Simulation summary

formula  space group  system  method  remark  result  observed
AcIrAsO  P4/nmm  -  DFT (r2SCAN)  -  Ac–O nearest-neighbor distance 2.45 Å; Ir–As nearest-neighbor distance 2.48 Å  -
(010)-oriented MgSSe2Zn2 surface  Imm2  slab thickness = 10.0 Å  DFT (r2SCAN)  -  surface EA 3.52 eV  -
NaNbSe2  P63/mmc  -  r²SCAN + spin-orbit coupling  The undoped crystal's own electrons and holes change the coefficient by 10 μV/K or more up to 10¹⁸ per cm³ at 600 K and up to 10¹⁹ at 900 K, and the second set's often at heavier doping and lower temperature too. Those values hang on the gap, and on giving electrons and holes the same relaxation time. r2SCAN usually makes a gap too narrow. HSE06 gives these bands a gap of 0.97 eV  undoped conductivity σ divided by scattering time τ at 600 K 0.010 ×10¹⁸ per Ω m s; undoped conductivity σ divided by scattering time τ at 900 K 0.18 ×10¹⁸ per Ω m s  -
AlCaGaS2Se2  P21  +0.8% biaxial strain parallel to (010)  DFT (LDA)  -  mean atomic volume 23.7 Å^3/atom  -
C49-type TiSi2 (111) covered by Ag (001)  -  -  r²SCAN+rVV10  -  reversible work per unit area to separate the interface into two free surfaces 1.83 J/m2; adhesion energy W_ad (capped at twice the metal's surface energy) 1.83 J/m2; contact angle θ 66 degrees; interfacial separation 1.82 Å  -
Se2Si  I4/mcm  Vac_{Se} defect  r²SCAN+rVV10 with HSE06 band edges  -  acceptor ionization energy (0/−1) 2.33 eV; (0/−1) thermodynamic transition level below the conduction band edge 0.17 eV  -
Cr2O4Zn  Fd-3m  -  DFT (r2SCAN)  -  density ρ 5.38 g cm⁻³; signed distance to the hull of all other phases (positive above) -57 meV per atom; cohesive energy per atom 5.09 eV per atom  density 5290 kg/m³
Al2Cu4La3  C2/m  -  DFT (r2SCAN)  -  density of states at the Fermi level 0.75 per eV per atom  -
MgGa2S4  C2/c  -  DFT (r2SCAN)  -  electron effective mass at 6° from c* 0.24 mₑ; electron effective mass in a direction tilted 6 degrees from the a axis 0.33 mₑ; m_e* along b 0.37 mₑ  -
PTm  Fm-3m  free holes  hybrid DFT (HSE06)  -  peak τ-scaled power factor σS²/τ at 300 K 2.0 ×10¹⁰ W/(m K² s); peak τ-scaled power factor σS²/τ at 600 K 6.5 ×10¹⁰ W/(m K² s); peak τ-scaled power factor σS²/τ at 900 K 12 ×10¹⁰ W/(m K² s)  -
Cu3Mn4O12  Immm  -  r²SCAN+U  -  density of states at the Fermi level 0.087 per eV per atom  -
CuSbTe2  Cmmm  -  PET-MAD-S 1.6 (machine-learned potential)  -  bulk elastic modulus 59 GPa  -
(001)-oriented Ca2Fe7O11 surface  C2/m  outermost layer CaO, subsurface O and Fe, from the bulk band edges  DFT (r2SCAN)  -  surface EA 2.20 eV  -
ErAs/GaP (110)  -  -  DFT (r2SCAN)  -  interfacial energy -0.26 J/m2  -
Ba2Mn2O5  C2  -  hybrid DFT (HSE06)  -  calculated smallest direct gap 2.87 eV; calculated E_gap with SO coupling 2.86 eV  -
AsCaHO5Zn  P212121  conduction electrons  r²SCAN + spin-orbit coupling  -  thermoelectric power at 300 K and a carrier density of 1e+18 cm⁻³ -383 μV K⁻¹; thermoelectric power at 300 K and a carrier density of 1e+19 cm⁻³ -194 μV K⁻¹; thermoelectric power at 300 K and a carrier density of 1e+20 cm⁻³ -59 μV K⁻¹  -
ZnGa2S4  P-42m  Mg on Ga's site  r²SCAN with HSE06 band edges  further charges may be stable  number of unpaired electrons in the 0 charge state 1; number of unpaired electrons in the -1 charge state 0.00  -
AgCl6HPb2  P21/c  -  r²SCAN+rVV10  -  V_zz at the Ag nucleus 8.96 ×10²¹ V/m²; EFG asymmetry parameter η at the Ag site 0.83; V_zz at the Pb nucleus -5.02 ×10²¹ V/m²; EFG asymmetry parameter η at the Pb site 0.56; V_zz at the H nucleus 0.53 ×10²¹ V/m²; EFG asymmetry parameter η at the H site 0.29  -
AlCa3Mg2  P4/mmm  -  DFT (r2SCAN)  -  reflectance at 450 nm 55 %; reflectance at 550 nm 61 %; reflectance at 633 nm 60 %; reflectance at 650 nm 60 %  -
Mn2FeI6  C2/m  -  r²SCAN+U+rVV10  -  calculated smallest direct gap 2.45 eV; calculated E_gap with SO coupling 2.21 eV  -
Ir3LaSi7  R-3c  -  DFT (r2SCAN)  -  convex hull distance ΔE_hull 25 meV per atom; cohesive energy per atom 5.98 eV per atom; density ρ 8.75 g cm⁻³; formation energy with SOC -0.695 eV per atom  -
CoF6Hf  R-3  -  r²SCAN+U  -  abs(m_spin) on Co (SOC) 2.66 Bohr magnetons  -
Pt5Se4 (001)/MgF2 (110)  -  -  r²SCAN+rVV10  -  minimum interfacial distance 2.46 Å; potential step due to the interface dipole 0.59 eV  -
Ag3Au4Ga  I4/mmm  -  DFT (r2SCAN)  -  ħω_p (intraband, unscreened) 7.11 eV; lowest principal unscreened plasma frequency 5.93 eV; plasmonic figure of merit −ε′/ε″ at 633 nm 2.2; solar absorptance α_s (opaque) 20 %; fraction of daylight transmitted by a 10-nm-thick film 40 %; spectral extent of optical hyperbolicity 0.00 eV  -